Computed values

Within optB86b-vdW, TaSeS [P3m1, trigonal] is found to have a conventional cell volume of 61.32 Å³ and a number of formula units Z of 1.
Si4C3Sn [Cm, monoclinic] was studied in MACE-MPA-0 (machine-learned potential), where its cell volume equals 228.2 Å³ and its number of atoms in the cell equals 16.
Within r2SCAN+rVV10, K4MnSc3Te8 [R-3m, rhombohedral] is found to have a unit cell volume (hexagonal axes) of 1515 Å³, a number of formula units Z of 3 and a volume per atom of 31.57 Å³.
Within DFT (r2SCAN), YCoSn2 [P-1, triclinic] is found to have a unit-cell volume (8 atoms) of 176.8 Å³.
Within DFT (PBEsol), NbSi4C5 [I-4m2, tetragonal] is found to have a unit cell volume of 221.4 Å³, a number of formula units Z of 2 and a volume per atom of 11.07 Å³.
GeBiSbTe4 [R3m] was studied in rev-vdW-DF2, where its volume of the conventional unit cell (hexagonal axes, 21 atoms) equals 665.8 Å³.
Al2Ge3N4 [Cmc2_1, orthorhombic] was studied in DFT (r2SCAN), where its volume of the conventional unit cell (Z = 4) equals 476.3 Å³.
Mg2Sn2PAs3 [Cc] was studied in DFT (r2SCAN), where its cell volume V equals 863.4 Å³ and its number of formula units Z equals 4.